Crystal  Space group  Method  Result
Ca2Ir2Ni  Immm  PBEsol+DMFT  electronic specific heat coefficient Cel/T 7.460 mJ/(mol K²)
NaCa3RuO6  R-3c  DFT-r2SCAN  constant-volume heat capacity at 50 K 24 J/(mol K); constant-volume heat capacity at 100 K 89 J/(mol K); constant-volume heat capacity at 200 K 179 J/(mol K); constant-volume heat capacity at 298 K 221 J/(mol K); constant-volume heat capacity at 600 K 258 J/(mol K); constant-volume heat capacity at 1000 K 268 J/(mol K)
La6SnAs2Se3  C2/m  r2SCAN+rVV10  energy above the convex hull 18 meV atom⁻¹; cohesion energy 5.52 eV atom⁻¹; D(EF) 0.35 per eV per atom; γ_band 9.8 mJ/(mol K²); crystal density 6.20 g/cc; E_form (SOC) -1.930 eV atom⁻¹
PdAgAu  C2  DFT-r2SCAN  energy above the convex hull 0.0 meV atom⁻¹; cohesion energy 3.58 eV atom⁻¹; D(EF) 0.30 per eV per atom; γ_band 2.10 mJ/(mol K²); crystal density 13.83 g/cc; E_form (SOC) -0.120 eV atom⁻¹